Simulation summary

[PBEsol+DMFT at 600 K with a fixed double counting] BaMn2O6 (No. 123), double counting: fixed, bands: pbesol, kelvin: 600: magnetic-ion character at the poorer band edge in DMFT, set to 0 if gapless or if a wide band determines the gap = 0.00 %, mean persistent Mn moment (DMFT) = 1.71 μ_B
[r²SCAN] Ag9GaAl2 (No. 123): optical dielectric constant (real part, 633 nm) = -19, Im(ε) at 633 nm = 8.9